Computed values

PdRh2MgB [#123], neutral antisite Mg on the Rh sublattice (Mg_Rh), 30-atom cell | HSE06 | DOS within ~0.4 eV of EF: 0.426 states/eV per atom
Ga3Al2PSb4 [R3m], -1.2% uniaxial strain along [11-20] | LDA | DOS within ~0.2 eV of EF: 0.033 states/eV per atom
Ga8Ni3CoSr4 [#8] | SG4 | DOS within ~0.4 eV of EF: 0.569 states/eV per atom
Mg2SrBaF8 [#82], at 300 K | r2SCAN | phonon frequency below which 50% of the heat is carried for a grain size of 100 nm: 49 1/cm | phonon frequency below which 90% of the heat is carried for a grain size of 100 nm: 188 1/cm
β-indium monoselenide, -1% uniaxial strain along [1-100] | PET-OMat-S+D3(BJ) (machine-learned potential) | lowest q = 0 optical phonon frequency ν_opt (minus sign if imaginary): 16.77 1/cm
AuInS [P21/c] | HSE06 | theoretical direct band gap: 1.51 eV | theoretical band gap with SOC: 1.37 eV | theoretical spin-orbit-corrected direct band-gap energy: 1.55 eV
chalcopyrite zinc silicon arsenide | r²SCAN+rVV10 | bulk modulus K: 80 GPa
NiMo2W2 [#1], -0.75% biaxial strain in the (001) plane | PET-OMat-S (machine-learned potential) | average volume per atom: 15.1 Å³/atom
NpOBr2 [#8] | r²SCAN+rVV10 | electron effective mass: 7.70 m_0
CdFr2S2 [#72] | r²SCAN+rVV10 | mean net atomic charge of Fr from Bader analysis: 0.79 e | mean net atomic charge of Cd from Bader analysis: 0.82 e | mean net atomic charge of S from Bader analysis: -1.20 e
GaZnCo [#47] | r2SCAN | electric field gradient Vzz at Co: 3.98 ×10²¹ V/m² | ηQ(Co): 0.17 | absolute value of the nuclear quadrupole coupling constant of cobalt: 40.4 MHz | highest nuclear quadrupole resonance frequency of cobalt: 8.64 MHz | electric field gradient Vzz at Zn: 10.8 ×10²¹ V/m² | ηQ(Zn): 0.59
Sn2Ta2ZrHf [#42] | r2SCAN | elastic Debye temperature θD: 246.3 K
In3Te4 [#166], +1% biaxial strain in the (0001) plane | HSE06+D3(BJ) | average volume per atom: 29.3 Å³/atom
MnFePtGa [F-43m], on the lattice of MnFeNiGa | TM | magnetic moment per atom: 1.01 μ_B/atom
SrLaNi2Sn4 [Amm2] | r2SCAN | theoretical band gap with SOC: 0.00 eV
C16H13ClFN3O2S [#2] | HSE06 | theoretical Eg: 2.61 eV
TaBr2Cl2 [Immm] | r²SCAN + SOC | r2SCAN band gap with spin-orbit coupling: 1.40 eV
Ni9Fe2Ta [#123] | r2SCAN | nearest-neighbour bond length d(Fe–Ni): 2.46 Å | minimum Ni–Ni interatomic distance: 2.49 Å | nearest-neighbour bond length d(Ta–Ni): 2.52 Å
Al4In2P3As3 [#156], +2% biaxial strain in the (0001) plane | PBEsol | lowest q = 0 optical phonon frequency ν_opt (minus sign if imaginary): 36.04 1/cm
AuBaSeF [#67], electron carriers | HSE06 + SOC | (PF/τ)_max (300 K): 5.5 ×10¹⁰ W/(m K² s) | (PF/τ)_max (600 K): 17 ×10¹⁰ W/(m K² s) | (PF/τ)_max (900 K): 28 ×10¹⁰ W/(m K² s)
CdCaGe [#189] | r2SCAN | real part of the dielectric function at 633 nm: 4.1 | imaginary permittivity ε″ at 633 nm: 39
Sn2Cu4La3Ge2 [#71] | r2SCAN | electric field gradient Vzz at Ge: 7.24 ×10²¹ V/m² | ηQ(Ge): 0.80 | absolute value of the nuclear quadrupole coupling constant of germanium: 34.3 MHz | highest nuclear quadrupole resonance frequency of germanium: 5.41 MHz
YCoF5 [C2/c] | r²SCAN+U | heat capacity per unit mass at constant volume and 298 K: 0.620 J/(g K)
V3Al5Be4O16 [#6] | r²SCAN+U | density: 3.97 g/cm^3 | energy above the convex hull of competing phases: 5 meV atom⁻¹